DFT results

monoclinic ZnHg4SSeTe3 [No. 8] by DFT-PBEsol -> lowest optical phonon at the zone centre (negative if imaginary) 19.81 cm⁻¹
trigonal CaPd2AgZn2 [No. 164] by DFT-HSE06 -> lowest optical phonon at the zone centre (negative if imaginary) 66.61 cm⁻¹
trigonal MgCdHg2S4 [No. 156] by MACE-MPA-0 (machine-learned potential) -> lowest optical phonon at the zone centre (negative if imaginary) 16.40 cm⁻¹
Ba3Au2Zn2As4 [P-3m1] by DFT-PBEsol (remark: doubtful: differences from other cells or methods may come from unequal k-meshes, smearings or other settings) -> lowest optical phonon at the zone centre (negative if imaginary) 31.70 cm⁻¹
La2NiZn [Amm2] by DFT-r2SCAN -> lowest optical phonon at the zone centre (negative if imaginary) 50.32 cm⁻¹
rhombohedral SiP [No. 166], under 1.5 GPa by DFT (LDA) -> lowest optical phonon at the zone centre (negative if imaginary) 101.4 cm⁻¹
B2PAs [I-42d], -4.5% uniaxial strain along [110] by r2SCAN+D3(BJ) -> lowest optical phonon at the zone centre (negative if imaginary) 223.8 cm⁻¹
ZnSe, ε_[001] = +1.5%, uniaxial by DFT (LDA) -> lowest optical phonon at the zone centre (negative if imaginary) 216.8 cm⁻¹
monoclinic ScInS3 [No. 11], ε_[010] = +0.75%, uniaxial by rVV10 -> lowest optical phonon at the zone centre (negative if imaginary) 28.35 cm⁻¹
hexagonal CaPtCu4 [No. 187] by DFT-HSE06 -> lowest optical phonon at the zone centre (negative if imaginary) 95.22 cm⁻¹
tetragonal Pt2Ni4AlGe5 [No. 139] by DFT-PBEsol -> lowest optical phonon at the zone centre (negative if imaginary) -32.14 cm⁻¹
tetragonal CuIn2AsSe2 [No. 119] by SOGGA -> lowest optical phonon at the zone centre (negative if imaginary) 43.69 cm⁻¹
rhombohedral MgCdZnS3 [No. 160] by DFT-r2SCAN -> lowest optical phonon at the zone centre (negative if imaginary) 45.00 cm⁻¹, mean electronic relative permittivity 4.818, long-wavelength refractive index (mean over directions) 2.195, birefringence (extraordinary less ordinary index) -0.005
tetragonal Mn2GaSi [No. 123], with the lattice vectors of Mn2AlSi by DFT-HSE06 (remark: doubtful: the cells may be in different spin or electronic states, so their differences needn't come from the stated change) -> lowest optical phonon at the zone centre (negative if imaginary) 19.68 cm⁻¹
tetragonal MgTaPt2 [No. 123] by DFT-PBEsol -> lowest optical phonon at the zone centre (negative if imaginary) 90.61 cm⁻¹, resistivity from phonons at 300 K (in the basal plane) 10.13 μΩ cm, resistivity from phonons at 300 K (along c) 7.272 μΩ cm, electron-phonon coupling constant λ 0.248, electrons' mean free path at 300 K 17.13 nm
orthorhombic TaNbN2 [No. 44], ε_biax = -1% in the (001) plane by DFT-PBEsol -> lowest optical phonon at the zone centre (negative if imaginary) 198.6 cm⁻¹